MgHg2SSe2 (space group Cmc21)
functional: BLYP
volume of the unit cell (24 atoms): 715.3 Å³

Ni3Cu (space group I4/mmm)
functional: PET-OMat-S (machine-learned potential)
volume of the unit cell (Z = 2): 87.73 Å³

CdSb2 (space group P43212)
functional: LDA
volume of the unit cell (Z = 8): 817.4 Å³
volume per atom: 34.06 Å³

Hf4Ti2CN5 (space group P-3m1)
functional: r2SCAN
volume of the unit cell: 132.7 Å³
number of atoms in the cell: 12
volume per atom: 11.06 Å³

La5LuO9 (space group Cm)
functional: r2SCAN
volume of the unit cell: 477.3 Å³
number of formula units Z: 2

post-perovskite manganese metagermanate
functional: rigid-ion Morse (force field)
remark: not the ground state
volume of the unit cell: 196.9 Å³
number of formula units Z: 4

KBe4P3 (space group P4/mmm)
functional: LAK
volume of the unit cell: 125.9 Å³
number of atoms in the cell: 8

SrPd4In6 (space group I-42m)
functional: PBEsol
volume of the unit cell (Z = 2): 483.9 Å³

C7H5Bi (space group Pc)
functional: HSE06+D3
volume of the unit cell: 321.0 Å³
number of atoms in the cell: 26

VCrMo2C2N2 (space group P-3m1)
functional: optPBE-vdW
volume of the unit cell (16 atoms): 152.5 Å³

A15 Mo3Si (space group Pm-3n)
functional: B3LYP
volume of the unit cell (8 atoms): 118.6 Å³

Tl2SeO4 (space group Pnma)
functional: r2SCAN+rVV10
volume of the unit cell (Z = 4): 506.5 Å³
volume per atom: 18.09 Å³

Y2Mo4O15 (space group P21/c)
functional: PBEsol
volume of the unit cell: 664.0 Å³
number of atoms in the cell: 42
volume per atom: 15.81 Å³

titanium aluminide (TiAl) (space group P4/nmm)
functional: PBEsol
volume of the unit cell: 64.71 Å³
number of atoms in the cell: 4

HfTi2Pt9 (space group P-3m1)
functional: HSE06
volume of the unit cell: 183.7 Å³
number of atoms in the cell: 12

Yb3SbN (space group Pm-3m)
functional: r2SCAN
volume of the unit cell: 108.1 Å³
number of atoms in the cell: 5
volume per atom: 21.62 Å³

Heusler TiPd2Sn
functional: r2SCAN+D3(BJ)
volume of the unit cell: 259.8 Å³
number of atoms in the cell: 16

A15 Ti3Ir (space group Pm-3n)
functional: MACE-MPA-0 (machine-learned potential)
volume of the unit cell: 122.9 Å³
number of formula units Z: 2
volume per atom: 15.37 Å³

NbMo2Re (space group Immm)
functional: r2SCAN+rVV10
volume of the unit cell (8 atoms): 126.6 Å³

SnSi2O6 (space group C2)
functional: PBE
volume of the unit cell (Z = 2): 267.4 Å³

MAB phase Mo2AlB2 (space group Cmmm)
functional: r2SCAN
volume of the unit cell (Z = 2): 110.7 Å³

Cu2NF (space group P-4m2)
functional: vdW-DF-cx
volume of the unit cell: 46.37 Å³
number of formula units Z: 1

CdHg3ZnTe5 (space group R3m)
functional: MACE-MPA-0+D3(BJ) (machine-learned potential)
volume of the unit cell (hexagonal axes): 1017 Å³
number of formula units Z: 3

rock-salt ScAs (space group Fm-3m)
functional: r2SCAN
volume of the unit cell (Z = 4): 164.8 Å³